According to HSE06, cobalt on the aluminum site (Co_Al) in a-Al25Hf12.5O62.5 (averaged over sites) (remark: this method missed its lab check; a learned potential made the glass) has a vertical level above valence band (charge -2 to -1) of 3.61 eV and a vertical level below conduction band (charge -2 to -1) of 2.12 eV. At the HSE06 level, the oxygen vacancy (V_O) in a-Ta28.57O71.43 (averaged over sites) (remark: this method missed its lab check; a learned potential made the glass; only 1 of 12 sites gave a value) shows a vertical level above valence band (charge 0 to -1) of 4.95 eV and a vertical level below conduction band (charge 0 to -1) of -0.10 eV.